crystal & symmetry & system & method & result \\
\hline
ordered PbS$_{0.25}$Se$_{0.5}$Te$_{0.25}$ & P4/mmm, No. 123 & under biaxial strain of -0.5% in the (001) plane & PET-MAD-S 1.6 (machine-learned potential) & elastic strain energy 0.574 meV/atom; average in-plane stress (tensile positive) -0.615 GPa \\
Ce$_{4}$O$_{11}$Y$_{2}$ & P$\bar{4}$m2, No. 115 & - & DFT (r2SCAN) & shortest Y–O bond length 2.15 Å; shortest Ce–O bond length 2.27 Å \\